Within r²SCAN, YMg4Ag2 in Cmmm is found to have a wavelength of the dip in R(λ) of 480 nm and a reflectance at the dip minimum of 67 %.

Zr3FeRh2 in P4/mmm was studied in LDA, where its magnetic moment equals 0.1 μ_B/atom.